## copper(I) dicyanamide in Cmcm
r2SCAN+rVV10 and r2SCAN results
main Raman peak position: 2351 cm-1
Raman peak area percent (strongest line): 49
Raman scattering efficiency of the most intense mode: 3500 ×10⁻⁹ per cm per sr
summed Raman efficiency ΣS_i (all peaks): 7100 ×10⁻⁹ per cm per sr
isotropic average of the electronic dielectric tensor: 4.40

## UFeSi in Pnma
r2SCAN meta-GGA results
remark: the magnetic order is undecided
net spin moment: 0.2 μ_B/atom

## MgNi6ZnN2 in Fm-3m
r2SCAN meta-GGA results
computed band gap E_g: 0.0 eV

## W2Ru5Ir in Amm2
GGA-PBEsol results
Debye temperature from elastic constants: 490.4 K

## wurtzite GeSi, electrons as charge carriers
r2SCAN with spin–orbit coupling results
remark: The undoped crystal's own electrons and holes change the coefficient by 10 μV/K or more up to 10¹⁸ per cm³ at 600 K and up to 10¹⁹ at 900 K, and the second set's often at heavier doping and lower temperature too. Those values hang on the gap, and on giving electrons and holes the same relaxation time. r2SCAN usually makes a gap too narrow. HSE06 gives these bands a gap of 0.91 eV
Seebeck coefficient (1e+18 cm⁻³ doping, 300 K): -602 uV/K
Seebeck coefficient (1e+19 cm⁻³ doping, 300 K): -405 uV/K
Seebeck coefficient (1e+20 cm⁻³ doping, 300 K): -217 uV/K
Seebeck coefficient (1e+21 cm⁻³ doping, 300 K): -68 uV/K

## BaAlBrCl4 in C2/m
r2SCAN+rVV10 results
electron density-of-states effective mass: 0.53 m_e
effective density of states for electrons at room temperature: 9.7e+18 per cm³
E_CB2 − E_CB1: 0.59 eV
effective mass (holes): 5.6 m_e
valence-band density-of-states effective mass: 10 m_e
effective density of states for holes at room temperature: 8e+20 per cm³

## CrAl2 in I41/amd
GGA-PBEsol results
lowest ω_opt(Γ) (< 0 if imaginary): 129.5 cm-1

## GaAl3PAs3 in Amm2, (001) biaxial strain, ε = -1.5%
r2SCAN meta-GGA results
volume per atom: 22 Å³/atom

## MgCuP in F-43m
r2SCAN meta-GGA results
distance to the convex hull: 57 meV atom⁻¹
E_coh per atom: 3.45 eV atom⁻¹
theoretical density: 4.05 g/cm³

## NbCrMo6 in P4/mmm
PET-OMat-S (machine-learned potential) results
stiffness matrix element C44: 82.30 GPa
Voigt-Reuss-Hill Poisson ratio ν_VRH: 0.316
longitudinal wave velocity of the polycrystalline aggregate: 6.160 km s⁻¹
transverse elastic wave velocity in the polycrystal: 3.195 km s⁻¹
Debye temperature from elastic constants: 426.2 K

## La4Os6O19 in I23
r2SCAN meta-GGA results
saturation magnetization: 0.063 T
Fermi-level spin polarization: -94 %

## NiZn2Ga in P63/mmc
OFR2 results
volume per atom: 13 Å³/atom

## ScNi2Zn4 in I4/mmm
r2SCAN meta-GGA results
width of the hyperbolic region: 0.00 eV
interband ε_2 averaged over 800–2500 nm: 35

## nickel in Fm-3m, 600 K
r2SCAN meta-GGA results
remark: metallic, and in good metals electrons carry most of the heat; by PBEsol, their part is 430 W/(m K) at 300 K; the lattice part leaves out scattering by electrons, so may be too high
lattice heat conductivity: 17 W/m·K
lattice contribution to thermal conductivity in the isotopically pure limit: 19 W/m·K
κ_lat (grain size 100 nm): 15 W/m·K
phonon thermal diffusivity: 4.5 mm²/s
isochoric heat capacity Cv: 3.85 MJ/(m³ K)
heat-capacity-weighted anharmonic linewidth (% of frequency): 1.4

## Na2Ce2Br7 in Imm2
HSE06 hybrid DFT results
maximum absolute local magnetic moment on Ce (atomic-sphere integration): 1.19 Bohr magnetons

## YCoIn5 in P4/mmm
r2SCAN meta-GGA results
L* value: 84
a* value: -3
b* coordinate in CIELAB colour space: 2
C*_ab: 3

## Pb2Sn2Se2STe in Cm, (001) biaxial strain, ε = +1%
r2SCAN meta-GGA results
E(ε) − E(0): 1.370 meV atom⁻¹
average of the two in-plane principal stresses (tension taken as positive): 0.253 GPa

## LiAgUBr6 in Pnn2
r2SCAN+U results
shortest Li–Br bond length: 2.75 Å
shortest U–Br bond length: 2.79 Å
shortest Ag–Br bond length: 2.84 Å

## Ag(AsF6)F in Pnma
r2SCAN meta-GGA results
F 2p electron count per atom (filled states): 5.5
occupied F 2p band centre relative to the VBM: -2.93 eV

## ScHf2Zr7 in Immm
r2SCAN meta-GGA results
rigidity modulus: 44.3 GPa
Young modulus: 115 GPa
transverse contraction ratio: 0.29
theoretical density: 7.47 g/cm³
bulk modulus B: 91.8 GPa
universal anisotropy factor A_U: 0.58

## Cu2CdSiSe4 in I-42m, electrons as charge carriers
HSE06 with spin–orbit coupling results
maximum PF/τ at 900 K with a Seebeck coefficient of at least 100 μV/K in magnitude: 7.4 ×10¹⁰ W/(m K² s)

## Ti6O2N in P-31m
r2SCAN meta-GGA results
average Bader volume per Ti atom: 13.0 Å3
average Bader volume per O atom: 10.0 Å3
average Bader volume per N atom: 11.2 Å3

## Y2As4O9 in P-1
r2SCAN meta-GGA results
slope of E_g versus pressure: -17.7 meV/GPa
computed band-gap deformation potential dE_g/d ln V: 0.62 eV
computed hydrostatic deformation potential of the lowest direct gap (dE/d ln V): 2.72 eV
bulk modulus B: 35.0 GPa

## InAl4N5 in I-4
r2SCANh results
net spin moment: 0.0 μ_B/atom